Calculated properties

Task: estimate the r2SCAN+rVV10 with HSE06 band edges result for Mg(OH)2 on WSTe.
Answer: CBM of Mg(OH)2 relative to WSTe 1.95 eV

Task: estimate the r2SCAN+rVV10 with HSE06 band edges result for 1L-tungsten ditelluride/1L-hafnium disulfide (remark: unreliable, as it has next to no gap).
Answer: CBM of WTe2 relative to HfS2 1.150 eV